Simulation summary

When Ba2NiO6Ta (Fm-3m, no. 225) is calculated with r2SCAN+U, the G is 70.2 GPa, the tensile modulus is 180 GPa, the Poisson's ratio (μ) is 0.28, the density is 7.73 g/cm3, the K is 137 GPa and the universal elastic anisotropy index is 0.89.

When RuS4Y6 (Cmcm, no. 63) is calculated with r2SCAN, the unscreened plasma energy of the conduction electrons is 2.16 eV, the minimum unscreened plasma energy over polarizations is 1.61 eV, the first (lowest) plasmon energy is 13.18 eV, the plasmonic quality factor −ε1/ε2 at 633 nm is 0.15, the solar absorptivity of the opaque material is 47 % and the visible light transmission (VLT) through a 10 nm film is 46 %.

As measured, unstrained SiC (6H, P63mc) has an electronic permittivity of 6.7 (300 K). As measured, unstrained SiC (α, 6H, P63mc) has a refractive index of 2.67. When 6H-silicon carbide (P63mc, no. 186) (+1% (10-10) biaxial strain) is calculated with PBEsol, the lowest zone-center optical phonon frequency (negative if imaginary) is 138.2 cm^-1, the average high-frequency dielectric constant is 7.231 and the static refractive index n(0) averaged over directions is 2.689.

When SrRuO4F (C2/m) is calculated with r2SCAN, the energy above hull (E_hull) is 147 meV atom⁻¹, the cohesive energy (E_coh) is 4.74 eV per atom and the density is 3.72 g/cm3.

When CaGaO5Sb (C2/c, no. 15) is calculated with r2SCAN, the shortest Ga–O distance is 1.83 angstrom, the shortest Sb–O distance is 1.96 angstrom and the shortest Ca–O distance is 2.32 angstrom.

When IrPdGe2 (P21/m) is calculated with r2SCAN, the shortest Ir–Ge distance is 2.44 angstrom and the shortest Pd–Ge distance is 2.52 angstrom.

We ran r2SCANh on InMg2NaSe4 (Aem2, no. 39) and found that its calculated electronic band gap is 2.46 eV.

We ran PBEsol on As2Mg2Pb (P-3m1, no. 164) (temperature: 300) and found that its lattice thermal conductivity along the most conductive direction at room temperature from the Boltzmann transport equation with PBEsol is 1.46 W m⁻¹ K⁻¹, its average lattice thermal conductivity of the isotopically pure crystal at room temperature (BTE, PBEsol) is 1.43 W m⁻¹ K⁻¹, its τ_4ph⁻¹/τ_tot⁻¹ of heat-carrying modes (300 K, BTE, PBEsol) is 13.0 %, its Λ50 (PBEsol phonon BTE, 300 K) is 36.9 nm, its κL along a at room temperature (PBEsol, phonon BTE) is 1.46 W m⁻¹ K⁻¹ and its κL along b at room temperature (BTE, PBEsol) is 1.46 W m⁻¹ K⁻¹.

When Ti2Pt2InBi (I-42d) is calculated with r2SCAN, the phonon free energy at 50 K is 28 meV atom⁻¹, the phonon free energy at 100 K is 24 meV atom⁻¹, the phonon free energy at 200 K is 3 meV atom⁻¹, the phonon free energy at 298 K is -29 meV atom⁻¹, the phonon free energy at 600 K is -170 meV atom⁻¹ and the phonon free energy at 1000 K is -417 meV atom⁻¹.

We ran r2SCAN on CdCu2O4Zn (I-42m, no. 121) and found that its lowest zone-center optical phonon frequency (negative if imaginary) is 108.7 cm^-1.

When an antimonene/MoxW1−xTe2 (x = 0.75) van der Waals heterostructure is calculated with HSE06 with r2SCAN's spin-orbit shift, the calculated energy gap of Mo0.75W0.25Te2 is 1.328 eV and the calculated energy gap of antimonene is 1.466 eV.

We ran r2SCAN+rVV10 on C8H8I2 (P21/c) and found that its energy above hull (E_hull) is 130 meV atom⁻¹, its cohesive energy (E_coh) is 4.64 eV per atom, its density is 2.62 g/cm3 and its ΔEf with SOC is -0.011 eV per atom.